MgHfZr4N6 (space group P-3m1), (10-14) surface, slab: large | RPBE | DFT-RPBE adsorption energy E$_{ads}$ of H -0.28 eV
monoclinic Ru$_{2}$Ba$_{2}$As$_{2}$N (space group C2/m, No. 12) | r2SCAN | SC gap 0.16 meV | relative variation of the superconducting energy gap Δ 42 % | London penetration depth λ$_{L}$ 98 nm | coherence length in the superconducting state 300 nm | phonon-enhanced Sommerfeld coefficient 11 mJ/(K² mol of formula units) | density of states at the Fermi level for both spins 0.45 per eV per atom